ordered BeSe₀.₅S₀.₅ (I4̄2d) | r²SCAN (remark: signs depend on the cell's orientation) | second-order nonlinear coefficient d14 -3.02 pm/V
Ga2Se2S (R3m) | rev-vdW-DF2 (remark: doubtful: the cells may differ in a second way, such as a distortion that only some of them made, so their differences needn't come from the stated change) | heat of formation -0.55 eV atom⁻¹
Mg2Y2O5 (P63/mmc), on the lattice of Mg2Sc2O5 | r²SCAN | mean NN distance 1.956 Å | mean first-shell distance at the Y site 2.139 Å
(Ta₂O₅)₀.₃₈₁(HfO₂)₀.₄₁₃(La₂O₃)₀.₁₁₉(Nb₂O₅)₀.₀₈₇ glass | r2SCAN+rVV10 (remark: a learned potential made the glass) | density ρ 7.60 g cm⁻³
Cd3ZnSe4 (Amm2), +3.6% shear strain between [010] and [100] | PBEsol | lowest q = 0 optical phonon frequency ν_opt (minus sign if imaginary) 32.49 cm^-1
La₂RuRhGe₂ (lanthanum ruthenium rhodium germanide) (P4̄m2) | revTPSS | density of electronic states g(E) within roughly 0.2 eV on either side of the Fermi level 0.476 states/eV per atom
intermetallic Dy₃Co₆Sn₅ (Immm) | r²SCAN (remark: 4f levels left out) | D(E_F) with spin-orbit interaction 0.62 per eV per atom
BaTe₂F₁₀ (C2/c), native fluorine interstitial (Fᵢ) | DD-RSH-CAM | charge-state transition level (0/+1) referenced to the VBM 3.86 eV | charge-state transition level (0/+1) under the CBM 5.22 eV | charge-state transition level (−1/0) referenced to the VBM 4.22 eV | charge-state transition level (−1/0) under the CBM 4.85 eV
intermetallic Ca₂Pt₄Ga₃ (Cmce) | r²SCAN | D(E_F) 0.33 per eV per atom
PaHSeBr (R3m) | r2SCAN+rVV10 | hydrogen electric field gradient (V_zz) -0.48 ×10²¹ V/m² | quadrupole asymmetry parameter for hydrogen 0.00 | H NQCC (absolute value) 0.033 MHz | highest NQR transition frequency for H 0.025 MHz | selenium electric field gradient (V_zz) 2.59 ×10²¹ V/m² | quadrupole asymmetry parameter for selenium 0.00
Sc₂V₂O₇ (scandium vanadium oxide) (P1̄) | r2SCAN+U | bulk modulus 152 GPa
LaInWO₆ (lanthanum indium tungsten oxide) (P3̄1c), hole-type charge carriers | r2SCAN with spin–orbit coupling (remark: The holes are so heavy that they may hop rather than move in bands, which the calculation assumes) | thermoelectric power at 600 K and a carrier density of 1e+18 cm⁻³ 840 uV/K | thermoelectric power at 600 K and a carrier density of 1e+19 cm⁻³ 642 uV/K | thermoelectric power at 600 K and a carrier density of 1e+20 cm⁻³ 444 uV/K | thermoelectric power at 600 K and a carrier density of 1e+21 cm⁻³ 249 uV/K
P2₁/c TaON(111)/Immm Li₂PdO₂(001) heterojunction | r2SCAN+rVV10 with HSE06 band edges | VBO (TaON − Li₂PdO₂) -0.121 eV | CBO (TaON − Li₂PdO₂) -0.290 eV
Y2O3, Cu migration by the interstitial mechanism, bixbyite, charge +1 | CCSD(T) embedded in RPA+ (remark: The test that the top is a first-order saddle didn't settle; this method missed its lab check) | energy barrier for migration in three dimensions 0.81 eV
CrVO4 (Imma) | r2SCAN+U, with HSE06's ε∞ | static k value 19.8
CoMnAlO₄ (cobalt manganese aluminum oxide) (P4₁22) | r2SCAN+U | net magnetic moment μ 0.14 μ_B/atom
Ge₂₁As₂₉Se₅₀ glass (at.%) | r²SCAN (remark: a learned potential made the glass) | static relative permittivity ε_r 10.618
Sr5Ag2Sn (I4/mcm) | r²SCAN | σ_abs/V for a small spherical nanoparticle in water at λ = 400–700 nm 34 μm²/μm³ | σ_abs/V for a small spherical nanoparticle in water at λ = 700–1350 nm 8.5 μm²/μm³
Tl2O (R-3m) | MACE-MPA-0 (a learned potential that was trained on PBE), at its own relaxed structure and not DFT's | heat of formation -0.56 eV atom⁻¹ [observed: formation enthalpy -44 kcal/mol, or -0.636 eV/atom (298 K)]
film of Pm3̄m SmRh(110) on Fm3̄m CaO(100), fit 2 | r2SCAN+rVV10 with HSE06 band edges (remark: this method failed a lab check: a barrier's change between two metals on one substrate; 4f levels left out) | E_c − E_F at the interface 1.69 eV | E_F − E_v at the interface 3.62 eV
(HfO₂)₀.₉₃₆(Y₂O₃)₀.₀₆₄ glass | r2SCAN+rVV10 (remark: a learned potential made the glass) | k_min(300 K) in the Cahill-Pohl model 0.91 W/m·K | high-temperature minimum thermal conductivity (Cahill model) 1.0 W/m·K | longitudinal acoustic velocity 4.79 km s⁻¹ | transverse sound speed c_T 2.49 km s⁻¹
MnV₂O₅ (manganese vanadium oxide) (Cmcm), temp. 300 K | r2SCAN+U | a-axis lattice thermal conductivity 9.9 W/m·K | lattice thermal conductivity κ_l in the b direction 9.7 W/m·K | phonon thermal conductivity parallel to c 10 W/m·K
Cs₂CaGeBr₆ (Fm3̄m) | r2SCAN+rVV10 | energy separation between the two highest valence bands 0.71 eV
MgZn₂BeO₄ (magnesium zinc beryllium oxide) (I4̄2m) | r2SCAN shifted to the HSE06 gap | direct optical absorption onset E_onset at 1 μm⁻¹ 4.00 eV | calculated optical absorption onset relative to E_g 0.02 eV | direct optical absorption onset E_onset at 10 μm⁻¹ 4.81 eV | direct absorption coefficient at 589 nm 0.00 per μm | ideal solar conversion efficiency of a 0.5 micron thick PV cell without phonon-assisted absorption 0.0 %